- TaSb (P-6m2): r²SCAN+rVV10 magnetic moment 0.00 μB/formula unit
- Ga<sub>2</sub>TeS<sub>2</sub> (I4<sub>1</sub>md): DFT (r2SCAN) magnetic moment 0.00 μB/formula unit
- VFeB<sub>3</sub> (Cmcm): DFT (r2SCAN) magnetic moment 0.00 μB/formula unit
- TiCrNiAl (F-43m): OFR2 (remark: another spin order may be lower) magnetic moment 4.91 μB/formula unit
- Cu<sub>2</sub>ZnSiTe<sub>3</sub>S (Cm): DFT (r2SCAN) magnetic moment 0.00 μB/formula unit
- ThFe<sub>2</sub>Al<sub>3</sub> (Cmmm): DFT (r2SCAN) magnetic moment 0.00 μB/formula unit
- W<sub>2</sub>O<sub>3</sub>(PO<sub>4</sub>)<sub>2</sub> (Pnma): r²SCAN+U magnetic moment 0.00 μB/formula unit
- La4Bi2Te (I-42d): DFT (r2SCAN) magnetic moment 0.00 μB/formula unit